Simulation summary

Task: estimate the r²SCAN result for ordered Hf$_{0.5}$Zr$_{1.5}$WRe$_3$ [Cm].
Answer: cell volume V (24 atoms) 422.2 Å³

Task: estimate the HSEsol result for K$_2$BrCl [R3m].
Answer: cell volume V (hexagonal axes) 786.5 Å³ and number of formula units Z 6

Task: estimate the r²SCAN+rVV10 result for Li2MgAl4Te8 [C2].
Answer: cell volume V 927.3 Å³ and number of formula units Z 2

Q: What does r²SCAN+U give for GdTiMoO$_6$ [P2$_1$/c]?
A: The cell volume V (Z = 4) is 426.2 Å³.

Task: estimate the GGA-PBEsol result for Ag$_2$SnSb [R$\bar{3}$m].
Answer: cell volume V (hexagonal axes) 268.1 Å³ and number of atoms in the cell 12

Q: What does r²SCAN give for super-Cmcm indium antimonide?
A: The cell volume V is 689.4 Å³ and the number of atoms in the cell is 24.

Q: What does r²SCAN give for Ba$_6$RhAu$_2$ [P2$_1$/c]?
A: The cell volume V is 782.8 Å³ and the number of formula units Z is 2.

Q: What does HISS give for MgNi$_2$Te$_3$ [P6$_3$22]?
A: The cell volume V (12 atoms) is 244.7 Å³ and the volume per atom is 20.40 Å³.

Q: What does GGA-PBE give for LiMnF4 [I41/amd] (remark: not the ground state)?
A: The cell volume V (Z = 4) is 282.1 Å³.

Q: What does r²SCAN+rVV10 give for Mg$_2$InAsTe$_2$ [Cmc2$_1$]?
A: The cell volume V (24 atoms) is 757.4 Å³.

Q: What does PET-OMAD-S (machine-learned potential) give for CuCoTiO$_4$ [Imma]?
A: The cell volume V is 275.0 Å³ and the number of formula units Z is 4.

Q: What does GGA-PBEsol give for B$_2$AsP [P$\bar{4}$m2]?
A: The cell volume V is 50.25 Å³ and the number of atoms in the cell is 4.

Q: What does PET-OMAD-S (machine-learned potential) give for CaPdAgZn [R3m]?
A: The cell volume V (hexagonal axes) is 240.6 Å³, the number of formula units Z is 3 and the volume per atom is 20.05 Å³.

Q: What does r²SCAN give for PtPd$_4$InGe [P4/mmm]?
A: The cell volume V (Z = 1) is 113.5 Å³.

Task: estimate the r²SCAN+D3(BJ) result for KMgCdInSe$_2$S$_2$ [C2].
Answer: cell volume V 436.6 Å³, number of formula units Z 2 and volume per atom 27.29 Å³

Task: estimate the BEEF-vdW result for ZrPtZn [P$\bar{6}$2m].
Answer: cell volume V 160.8 Å³ and number of formula units Z 3